Calculated properties

When rhombohedral Fe8HfMg3 (#160) is calculated with r²SCAN + SOC, the spin magnetisation is 1.23 T.
We ran r²SCAN + SOC on NbMnGe (P4/nmm) and found that its spin magnetisation is 0.62 T.
We ran r²SCAN + SOC on tetragonal Ni4Co3W (#139) and found that its spin magnetisation is 0.84 T.
When orthorhombic GaIr2Ni5 (#69) is calculated with r²SCAN + SOC, the spin magnetisation is 0.52 T.
When Y2Co14Ga3 (R3m) is calculated with r²SCAN + SOC, the spin magnetisation is 1.06 T.
We ran r²SCAN + SOC on cubic Zn9Co4 (#217) and found that its spin magnetisation is 0.42 T.
We ran r²SCAN + SOC on tetragonal ordered Ta0.5Nb0.5Ni7 (#123) and found that its spin magnetisation is 0.30 T.
We ran r²SCAN + SOC on tetragonal FeMnScSi2 (#119) and found that its spin magnetisation is 0.68 T.